Simulation summary

Q: What does r2SCAN give for Ag2Mg9Ca3 (space group Immm)?
A: The interband ε2 (3 eV) is 4.1 and the interband ε2 (5 eV) is 2.1.

Q: What does HSE06 give for the point defect Va_Ga in AlGaAg2Te4 (space group I-4)?
A: The transition level above valence band (-2/-3) is 1.03 eV and the transition level below conduction band (-2/-3) is 0.61 eV.

Task: estimate the r2SCAN result for Sn4Rh3 (space group R-3m).
Answer: energy of formation -0.33 eV/atom

Task: estimate the r2SCAN result for CaScO4B (space group Pnma).
Answer: electron density of states mass 3.7 m_e, effective density of conduction states at 300 K 1.8e+20 per cm³, distance to the next conduction band 0.00 eV, hole mass 3.4 m_e, hole density of states mass 3.4 m_e and effective density of valence states at 300 K 1.6e+20 per cm³

Q: What does r²SCAN+U give for CrBF5 (space group C2/c)?
A: The log moment slope with log volume is 0.01 and the hydrostatic bulk modulus is 10.0 GPa.

Q: What does r2SCAN give for Mg4Pd2Ga3 (space group C2/m)?
A: The energy of formation is -0.44 eV/atom.

Q: What does r²SCAN+rVV10 give for Sb3Te2Se2 (space group C2/m)?
A: The elastic constant (C46) is -2.2 GPa.

Task: estimate the r²SCAN+U result for Rb4AcNp3O12 (space group C2/m).
Answer: calculated band gap 1.79 eV

Q: What does r²SCAN+U give for NaUO3 (space group Pnma)?
A: The mean phonon frequency (Na) is 165 cm-1, the mean phonon frequency (U) is 153 cm-1 and the mean phonon frequency (O) is 342 cm-1.

Q: What does PBEsol give for Na3Fr2Br5 (space group C2/m)?
A: The mean electronic relative permittivity is 2.885 and the long-wavelength refractive index (mean over directions) is 1.698.

Q: What does r²SCAN+rVV10 give for Sn4AgSe5 (space group I4/m)?
A: The unscreened plasma energy of free electrons is 3.31 eV, the least unscreened plasma energy over polarisations is 2.74 eV, the lowest plasmon is 15.58 eV, the sunlight absorbed by an opaque piece is 48 %, the daylight through a 10 nm film is 12 % and the width of hyperbolic range is 0.00 eV.

Q: What does r2SCAN give for a (0 0 1) slab of TaTi5C5 (space group C2/m) (terminated by TiC over C)?
A: The work function is 3.81 eV.

Q: What does PBEsol give for B2AsSb (space group R3m) (+3% uniaxial strain along [1-100])?
A: The calculated band gap is 0.40 eV.

Task: estimate the r2SCAN result for LiNi2Sb (space group Fm-3m).
Answer: lowest optical phonon at the zone centre (negative if imaginary) 141.5 cm⁻¹

Task: estimate the r²SCAN+rVV10 with HSE06 band edges result for wolframite-type NiWO4 (120) on triclinic HfZrO4 (001) [baddeleyite (001)].
Answer: valence offset (film less substrate) 0.603 eV and conduction offset (film less substrate) -0.878 eV

Q: What does r²SCAN+rVV10 give for PaLa2K2Se6 (space group C2/m)?
A: The energy above hull is 45 meV/atom, the cohesive energy is 4.98 eV/atom, the density is 4.74 g/cm³ and the formation energy with spin-orbit coupling is -1.946 eV/atom.

Q: What does r2SCAN give for Ga4IrNi2Sr (space group R-3m)?
A: The field gradient Vzz (Sr) is -0.04 ×10²¹ V/m², the field gradient Vzz (Ni) is -1.34 ×10²¹ V/m² and the field gradient's asymmetry (Ni) is 0.00.

Task: estimate the r2SCAN result for a (0 1 0) slab of InBi (indium monobismuthide) (space group Pmmn) (d_slab = 8.5 Å) (remark: doubtful: it includes the strain energy of another functional's geometry).
Answer: surface energy 0.43 J/m2

Q: What does r2SCAN give for Na2Sr3PuO6 (space group C2/m)?
A: The electron mass (at 9° from [101]) is 9.3 m_e, the electron mass (along b) is 26 m_e and the electron mass (at 9° from [10−1]) is 32 m_e.

Task: estimate the HSE03 result for Pd6FeHf (space group P4/mmm) (remark: not the ground state).
Answer: net moment 0.56 μB/atom

Q: What does r²SCAN+rVV10 give for C10H10FNO3S (space group P-1)?
A: The electrons per atom (filled shells, C 2p) is 2.7, the band centre from the valence band top (filled shells, C 2p) is -5.15 eV, the electrons per atom (filled shells, H 1s) is 0.6, the band centre from the valence band top (filled shells, H 1s) is -5.65 eV, the electrons per atom (filled shells, O 2p) is 4.7 and the band centre from the valence band top (filled shells, O 2p) is -3.41 eV.

Q: What does r2SCAN give for Zn3Cr2Ti4C3 (space group C2/c)?
A: The calculated band gap is 0.00 eV.

Q: What does r2SCAN give for CrAg3S4 (space group I-42m)?
A: The nearest neighbours (Cr–S) is 2.15 Å and the nearest neighbours (Ag–S) is 2.51 Å.

Q: What does r²SCAN+rVV10 give for Sr2Sb2O2Te3 (space group C2/m)?
A: The field gradient Vzz (Sr) is 5.00 ×10²¹ V/m², the field gradient's asymmetry (Sr) is 0.63, the quadrupole coupling size (Sr) is 36.8 MHz, the highest NQR line (Sr) is 5.94 MHz, the field gradient Vzz (Sb) is -11.2 ×10²¹ V/m² and the field gradient's asymmetry (Sb) is 0.33.